Calculated properties

Formula; Symmetry; Case; Method; Formation enthalpy [eV/atom]
Na2Mg2SbP; P4/nmm; 2 + 2 superlattice; LAK; -0.62
CrTi3Sn2(PO4)6; R3, #146; -; r2SCAN+U; -2.60